Computed values

Within PET-OMat-S+D3(BJ) (machine-learned potential), CdZnSSe in P3m1 is found to have a unit cell volume of 95.64 Å³ and a number of formula units Z of 1.
Within RPBE, InB$_2$Sb$_2$As in Imm2 is found to have a unit cell volume of 268.6 Å³ and a number of formula units Z of 2.
Within DFT-r2SCAN, Ag4Si5O12 in I-4 is found to have a unit cell volume (42 atoms) of 966.8 Å³ and a volume per atom of 23.02 Å³.
Within DFT-r2SCAN, the Ni-Zn-Ga compound NiZnGa in Amm2 is found to have a unit cell volume (Z = 4) of 177.0 Å³.
Within PET-OMat-S (machine-learned potential), Al$_3$Cu$_2$NiZrSc$_2$ in Amm2 is found to have a unit cell volume of 296.6 Å³ and a number of formula units Z of 2.
Within PET-MAD-S 1.6+D3(BJ) (machine-learned potential), La$_2$Se$_2$HF in P$\bar{6}$m2 is found to have a unit cell volume (Z = 1) of 121.6 Å³ and a volume per atom of 20.26 Å³.
Nb$_3$VN$_5$ (niobium vanadium nitride) in Cm was studied in PET-MAD-S 1.6 (machine-learned potential), where its unit cell volume equals 194.6 Å³ and its number of atoms in the cell equals 18.
Within DFT-r2SCAN, BaAg$_2$ZnSi (barium silver zinc silicide) in Imm2 is found to have a unit cell volume (Z = 2) of 226.3 Å³ and a volume per atom of 22.63 Å³.
Within MACE-MPA-0 (machine-learned potential), Na$_2$K$_2$OBr$_2$ in I4/mmm is found to have a unit cell volume (14 atoms) of 401.7 Å³ and a volume per atom of 28.70 Å³.
Within DFT (LDA), InGa3N2As2 in P3m1 is found to have a unit cell volume of 138.4 Å³ and a number of formula units Z of 1.
Within DFT-r2SCAN, PbCd$_4$Se$_5$ (lead cadmium selenide) in I$\bar{4}$ is found to have a unit cell volume of 617.0 Å³, a number of atoms in the cell of 20 and a volume per atom of 30.85 Å³.
Within DFT-PBEsol, Cd2ZnS3 in Imm2 is found to have a unit cell volume of 273.5 Å³ and a number of formula units Z of 2.
Within DFT-r2SCAN, Ag₂₃Hg(CO₄)(AsO₄)₇ in #1 is found to have a unit cell volume (64 atoms) of 909.4 Å³ and a volume per atom of 14.21 Å³.
Within DFT-r2SCAN, Ti$_6$ZnAs$_2$ (titanium zinc arsenide) in P$\bar{6}$2m is found to have a unit cell volume (9 atoms) of 144.4 Å³ and a volume per atom of 16.04 Å³.
CmSbBr$_6$ in R3 was studied in r2SCAN+rVV10, where its unit cell volume (hexagonal axes) equals 834.0 Å³ and its number of atoms in the cell equals 24.
Within PET-OMAD-S (machine-learned potential), YRh$_3$P (yttrium rhodium phosphide) in I4mm is found to have a unit cell volume (Z = 2) of 159.7 Å³.